First-principles data

Ag3SnTe3 (space group R-3, no. 148)
functional: r2SCAN+rVV10
nearest neighbours (Ag–Te): 2.81 Å
nearest neighbours (Sn–Te): 3.06 Å

Rb2CmCl5 (space group Pnma, no. 62)
functional: r2SCAN+rVV10
nearest neighbours (Cm–Cl): 2.72 Å
nearest neighbours (Rb–Cl): 3.22 Å

Cs2O4PtRb2 (space group C2/m, no. 12)
functional: DFT-r2SCAN
nearest neighbours (Pt–O): 1.94 Å
nearest neighbours (Rb–O): 2.76 Å
nearest neighbours (Cs–O): 2.99 Å

IrRu5V6 (space group P2/m, no. 10)
functional: DFT-r2SCAN
nearest neighbours (V–V): 2.47 Å
nearest neighbours (V–Ru): 2.48 Å
nearest neighbours (V–Ir): 2.62 Å

InK4S8Y3 (space group R-3m, no. 166)
functional: r2SCAN+rVV10
nearest neighbours (In–S): 2.70 Å
nearest neighbours (Y–S): 2.74 Å
nearest neighbours (K–S): 3.14 Å

AuBa6O2 (space group C2/c, no. 15)
functional: r2SCAN+rVV10
nearest neighbours (Ba–O): 2.49 Å
nearest neighbours (Ba–Au): 3.24 Å

Au2Pt2Sc5 (space group Cmce, no. 64)
functional: DFT-r2SCAN
nearest neighbours (Pt–Pt): 2.67 Å
nearest neighbours (Sc–Pt): 2.69 Å
nearest neighbours (Sc–Au): 2.79 Å

C4H10CaN8O6 (space group P-1)
functional: r2SCAN+rVV10
nearest neighbours (O–H): 0.97 Å
nearest neighbours (C–H): 1.08 Å
nearest neighbours (C–O): 1.25 Å
nearest neighbours (N–N): 1.25 Å
nearest neighbours (C–N): 1.30 Å
nearest neighbours (Ca–O): 2.39 Å